{"compound": "orthorhombic CdGa2Cl4", "space_group": "Pbam, No. 55", "method": "r2SCAN+rVV10", "me* [mₑ]": 0.67}
{"compound": "monoclinic EuCu2Sn2", "space_group": "C2/m, No. 12", "method": "r2SCAN", "bulk elastic modulus [GPa]": 70}
{"compound": "monoclinic C13H14ClNO2S2", "space_group": "P21, No. 4", "method": "r2SCAN+rVV10 shifted to the HSE06 gap", "refractive index in the long-wavelength limit": 1.76, "ε_inf": 3.11, "refractive index n (λ = 589 nm)": 1.81, "long-wavelength Δn": 0.186, "Δn at 589 nm": 0.219, "Abbe number Vd": 20}
{"compound": "tetragonal Zr2CrIn", "space_group": "P4/mmm, No. 123", "method": "r2SCAN", "Curie point Tc [K]": 418, "magnetic ordering temperature in the mean-field approximation [K]": 565, "ΘCW [K]": 565}
{"compound": "Au(001) in contact with MgSiN2(100)", "method": "r2SCAN+rVV10", "remark": "this method failed its lab check", "work of interfacial separation per unit area [J/m²]": 1.58, "interfacial work of adhesion (bounded above by 2γ of the metal) [J/m²]": 1.58, "angle of contact [deg]": 82}
{"compound": "tetragonal Ba2PaSe2S2", "space_group": "I4/mmm, No. 139", "method": "r2SCAN+rVV10", "magnitude of the Pa spin magnetic moment with spin-orbit coupling [μB]": 0.44}
{"compound": "rhombohedral ordered In0.2Al0.8P", "space_group": "R3m, No. 160", "system": "at 4.5 GPa", "method": "PBEsol", "lowest ω_opt(Γ) (< 0 if imaginary) [1/cm]": 46.80}
{"compound": "Ag3TiF7", "space_group": "Cm", "method": "r2SCAN+D3(BJ)+SOC", "me* [mₑ]": 0.74}
{"compound": "tetragonal Y2Sc4InGaC2", "space_group": "I4/mmm, No. 139", "method": "HSEsol", "highest Γ-point phonon frequency of the simulation cell [1/cm]": 563.5, "ΔH_mix relative to YSc2InC (P4/mmm) and YSc2GaC (P4/mmm) [meV/atom]": 3.090, "isotropic Poisson ratio (VRH)": 0.167, "speed of sound (longitudinal, polycrystalline) [km s⁻¹]": 6.764, "isotropic aggregate VS [km s⁻¹]": 4.278, "θD from elastic constants [K]": 520.7}
{"compound": "monoclinic SrPd4P6", "space_group": "C2/c, No. 15", "method": "r2SCAN", "average Bader volume of Sr [Å^3]": 17.4, "average Bader volume of Pd [Å^3]": 18.0, "average Bader volume of P [Å^3]": 17.0}
{"compound": "orthorhombic BiGe2Te4", "space_group": "Cmcm, No. 63", "method": "r2SCAN+rVV10", "average Bader volume of Bi [Å^3]": 27.8, "average Bader volume of Ge [Å^3]": 19.0, "average Bader volume of Te [Å^3]": 34.2}
{"compound": "chalcopyrite AgGaS2", "space_group": "I-42d", "system": "Ag vacancy, in the growth that favours it most", "method": "r2SCAN with HSE06 band edges", "formation energy in the +1 charge state with the Fermi level at the valence band maximum [eV]": 1.45, "formation energy in the 0 charge state with the Fermi level at the valence band maximum [eV]": 1.03, "formation energy in the -1 charge state with the Fermi level at the valence band maximum [eV]": 1.14}
{"compound": "PuPd2Si2", "space_group": "I4/mmm", "system": "(100) surface, 6.1 Å film", "method": "PBEsol+SOC", "remark": "not the ground state", "magnetization M [μB/atom]": 1.0}
{"compound": "SrLa2Au3", "space_group": "P4/mmm", "method": "r2SCAN", "interband ε2 at 0.5 eV": 53, "interband ε2 at 0.75 eV": 39, "interband ε2 at 1 eV": 27, "interband ε2 at 1.25 eV": 17, "interband ε2 at 1.5 eV": 12, "interband ε2 at 2 eV": 13}
{"compound": "orthorhombic FrAgF4", "space_group": "Immm, No. 71", "method": "r2SCAN", "energy separation between the two highest valence bands [eV]": 0.10}
{"compound": "Dy2O3", "space_group": "Ia-3", "method": "r2SCAN", "direction-averaged coefficient of linear thermal expansion (CLTE) at 300 K [10⁻⁶/K]": 6.3, "mean αL (300–1000 K) [10⁻⁶/K]": 7.4, "αL (full QHA, 300 K) [10⁻⁶/K]": 6.5, "Grüneisen parameter γ at 300 K": 1.28, "(∂P/∂T)_V at 300 K [MPa/K]": 2.9, "relative volume increase due to zero-point motion [% of volume]": 0.57, "measured": "linear thermal expansion coefficient = 7.58 10⁻⁶/K (C-form, 298 to 773 K), Grüneisen parameter = 1.214 (Mn2O3 type, polycrystal, 298 K)"}
{"compound": "monoclinic SbOCl", "space_group": "P21/c, No. 14", "method": "HSE06", "calculated VBM–CBM gap [eV]": 4.2}
{"compound": "trigonal Ga2AlPSb2", "space_group": "P3m1, No. 156", "method": "PET-OMat-S (machine-learned potential)", "C44 [GPa]": 26.77, "isotropic Poisson ratio (VRH)": 0.255, "empirically estimated Vickers hardness [GPa]": 4.563, "speed of sound (longitudinal, polycrystalline) [km s⁻¹]": 4.515, "isotropic aggregate VS [km s⁻¹]": 2.588, "θD from elastic constants [K]": 285.1}
{"compound": "orthorhombic CeAmPo6", "space_group": "Amm2, No. 38", "method": "r2SCAN+rVV10", "ρλ along the worst axis [×10⁻¹⁶ Ω m²]": 492, "transport spin polarisation [%]": -55}
{"compound": "tetragonal ZrAu2", "space_group": "I4/mmm, No. 139", "method": "vdW-DF-cx", "formation energy per atom [eV/atom]": -0.6}
{"compound": "SrCrO3", "space_group": "P4/mbm", "method": "r2SCAN+U", "energy above the convex hull [meV/atom]": 31, "volumetric mass density [g/cm^3]": 5.58}
{"compound": "monoclinic La2Rh3Ir3B4", "space_group": "P2/m, No. 10", "method": "r2SCAN", "occupation n_5d per La atom": 2.1, "DOS-weighted average of E − EF over occupied La 5d states [eV]": -3.41, "occupation n_4f per La atom": 0.3, "DOS-weighted average of E − EF over occupied La 4f states [eV]": -2.36, "occupation n_4d per Rh atom": 8.1, "DOS-weighted average of E − EF over occupied Rh 4d states [eV]": -3.19}
{"compound": "tetragonal Li2ZnSiTe4", "space_group": "I-42m, No. 121", "method": "r2SCAN", "bulk elastic modulus [GPa]": 32}
{"compound": "monoclinic Tl3ThCl7", "space_group": "Cm, No. 8", "method": "r2SCAN+rVV10", "closest Th–Cl contact distance [angstrom]": 2.71, "closest Tl–Cl contact distance [angstrom]": 3.07}